Computed values

Task: estimate the DFT-PBEsol result for tetragonal cadmium selenide (CdSe) in P4₂/mnm ((100)-plane biaxial strain: +3%).
Answer: average of the two in-plane principal stresses (tension taken as positive) 1.631 GPa